{"formula": "tetragonal Rh3SnB", "sg": "P4/mbm", "xc": "r2SCAN, quasi-harmonic to first order, at constant pressure, with the electrons' part, if any", "heat capacity at constant pressure at 300 K by r2SCAN [J/(mol K)]": 113.0}
{"formula": "cubic RhAg7", "sg": "Fm-3m", "xc": "r2SCAN", "energy above hull [meV/atom]": 83, "cohesive energy [eV/atom]": 3.11, "states at Fermi level [per eV per atom]": 0.39, "unenhanced Sommerfeld coefficient [mJ/(mol K²)]": 7.28, "density [g/cm³]": 10.63}
{"formula": "cubic NbCr3C4", "sg": "Pm-3m", "case": "(001) biaxial strain, ε = -2%", "xc": "PBEsol+DMFT", "electronic heat capacity coefficient γ [mJ/(mol K²)]": 31.800}
{"formula": "melt-quenched amorphous Ge30Se48Te22", "xc": "r2SCAN+rVV10", "remark": "a learned potential made the glass", "vibrational entropy at 300 K [k_B per atom]": 5.08, "zero-point energy [meV/atom]": 25.9}
{"formula": "triclinic Sr3Ga4O9", "sg": "P-1", "xc": "r2SCAN", "isochoric heat capacity (50 K) [J/(mol K)]": 64, "isochoric heat capacity (100 K) [J/(mol K)]": 152, "isochoric heat capacity (200 K) [J/(mol K)]": 258, "isochoric heat capacity (298 K) [J/(mol K)]": 314, "isochoric heat capacity (600 K) [J/(mol K)]": 371, "isochoric heat capacity (1000 K) [J/(mol K)]": 389}
{"formula": "SmTm9Bi2Pt2Sn7Ge2SiO42", "sg": "C2/m", "xc": "r2SCAN, quasi-harmonic to first order, at constant pressure, with the electrons' part, if any", "heat capacity at constant pressure at 300 K by r2SCAN [J/(mol K)]": 1287}
{"formula": "cubic Yb2CdPb", "sg": "Fm-3m", "xc": "r2SCAN", "energy above hull [meV/atom]": 0.0, "cohesive energy [eV/atom]": 2.57, "states at Fermi level [per eV per atom]": 0.47, "unenhanced Sommerfeld coefficient [mJ/(mol K²)]": 4.44, "density [g/cm³]": 10.12, "formation energy with spin-orbit coupling [eV/atom]": -0.585}
{"formula": "Cu3Sn alloyed with Ga at 2 of 10 Sn positions", "xc": "r2SCAN", "volume change on forming from the elements [%]": -9.25, "heat of formation [eV/atom]": -0.0199, "energy above competing phases [eV/atom]": 0.0200}
{"formula": "monoclinic GeIrSe", "sg": "P21", "xc": "r2SCAN", "isochoric heat capacity (50 K) [J/(mol K)]": 15.3, "isochoric heat capacity (100 K) [J/(mol K)]": 42.9, "isochoric heat capacity (200 K) [J/(mol K)]": 63.9, "isochoric heat capacity (298 K) [J/(mol K)]": 69.6, "isochoric heat capacity (600 K) [J/(mol K)]": 73.5, "isochoric heat capacity (1000 K) [J/(mol K)]": 74.4}
{"formula": "rhombohedral Ta2W3Mo2", "sg": "R-3m", "case": "(0001) biaxial strain, ε = +1%", "xc": "PBEsol+DMFT", "electronic heat capacity coefficient γ [mJ/(mol K²)]": 7.476}
{"formula": "tetragonal VWCr", "sg": "I4mm", "xc": "r2SCAN", "energy above hull [meV/atom]": 73, "cohesive energy [eV/atom]": 5.36, "states at Fermi level [per eV per atom]": 0.41, "unenhanced Sommerfeld coefficient [mJ/(mol K²)]": 2.88, "density [g/cm³]": 11.81, "formation energy with spin-orbit coupling [eV/atom]": 0.025}
{"formula": "hexagonal MnFeSi", "sg": "P-62m", "xc": "r2SCAN", "isochoric heat capacity (50 K) [J/(mol K)]": 9.3, "isochoric heat capacity (100 K) [J/(mol K)]": 31.8, "isochoric heat capacity (200 K) [J/(mol K)]": 56.7, "isochoric heat capacity (298 K) [J/(mol K)]": 65.4, "isochoric heat capacity (600 K) [J/(mol K)]": 72.3, "isochoric heat capacity (1000 K) [J/(mol K)]": 73.8}